{"compound": "RuAsN", "space_group": "Pmn21", "system": "(100) surface, 4.2 Å film", "method": "r²SCAN", "remark": "doubtful: it includes the strain energy of another functional's geometry", "surface energy γ [J/m2]": 1.6}
{"compound": "BiGaO3", "space_group": "R3c", "system": "(11-20) surface, 11.0 Å film", "method": "MACE-MPA-0 (machine-learned potential)", "surface energy γ [J/m2]": 0.7}
{"compound": "LaBO3 (lanthanum orthoborate)", "space_group": "R-3c", "system": "(10-14) surface", "method": "r2SCAN+rVV10", "surface energy γ [J/m2]": 0.8}
{"compound": "PdSe2", "space_group": "Pa-3", "system": "(001) surface, 12.5 Å film", "method": "PET-OMAD-S (machine-learned potential)", "surface energy γ [J/m2]": 0.3}
{"compound": "Ti2IrCuSn2", "space_group": "I-42d", "system": "(001) surface", "method": "r²SCAN", "remark": "may be polar", "surface energy γ [J/m2]": 1.9}
{"compound": "Li2La3Rh7", "space_group": "R-3m", "system": "(10-14) surface", "method": "r²SCAN", "surface energy γ [J/m2]": 1.4}
{"compound": "hcp nickel (0001)", "space_group": "P6_3/mmc", "system": "film 18.1 angstroms in thickness", "method": "r²SCAN", "remark": "doubtful: it includes the strain energy of another functional's geometry", "surface energy γ [J/m2]": 2.0, "expt.": "Ni (Fm-3m): mean surface energy 1.82 J/m²"}
{"compound": "InGaAlP3 (010)", "space_group": "Imm2", "system": "film 6.0 angstroms in thickness", "method": "PBE", "surface energy γ [J/m2]": 0.8}